formula  space group  case  theory  remark  result
SrAg5Zn2  Immm, No. 71  -  r²SCAN  -  lightness in the CIE L*a*b* color space 93; CIELAB a* (+ red, − green) -1; color parameter b* 4; metric chroma C*ab 4
Bi3In4S10  P-1  -  r²SCAN  -  conduction-band effective mass 0.42 mₑ
strontium zinc oxide  Pnma, No. 62  -  r²SCAN  -  high-frequency dielectric constant ε∞ used in the polaron model 3.88; static relative permittivity εs entering the polaron model 13.0
La2CoCu3As4  P-4m2  -  r²SCAN  -  modulus of the cobalt nuclear quadrupole coupling e²Qq/h 117 MHz; maximum cobalt nuclear quadrupole resonance (NQR) frequency 25.1 MHz
SmCu4Ag  F-43m  -  r²SCAN  -  mean atomic volume 15.2 Å³ per atom
corundum (aluminum oxide)  -  zinc incorporated on the aluminum sublattice complexed with zinc incorporated on the aluminum sublattice (ZnAl–ZnAl)  r²SCAN  -  Eb (Zn_Al[1+] + Zn_Al[1+] → (Zn_Al-Zn_Al)[2+], > 0 is attractive) -0.27 eV; Eb (Zn_Al[0] + Zn_Al[1+] → (Zn_Al-Zn_Al)[1+], > 0 is attractive) 0.21 eV; Eb (Zn_Al[0] + Zn_Al[0] → (Zn_Al-Zn_Al)[0], > 0 is attractive) 0.19 eV; Eb (Zn_Al[1-] + Zn_Al[0] → (Zn_Al-Zn_Al)[1-], > 0 is attractive) 0.24 eV; Eb (Zn_Al[1-] + Zn_Al[1-] → (Zn_Al-Zn_Al)[2-], > 0 is attractive) -0.47 eV
Ti4ZnGa3  Fmmm, No. 69  -  r²SCAN  -  ρλ along the worst axis 15.9 ×10⁻¹⁶ Ω m²
Ta7S12  Pnnm, No. 58  -  r²SCAN+rVV10  the magnetic order is undecided  magnetization M 0.00 μB per atom